According to r2SCAN+rVV10, an A15 Cr₃Si(100)/fcc Cu(100) stack, fit 4 has a work of separation (WoS) of 3.84 J m-2, a minimum interfacial distance of 2.26 angstrom and a contact potential of -0.454 eV. At the r2SCAN+rVV10 level, ordered In₀.₅Al₀.₅Se₀.₂₅Te₀.₇₅ in P3m1, #156 shows an enthalpy of formation of -0.48 eV/atom.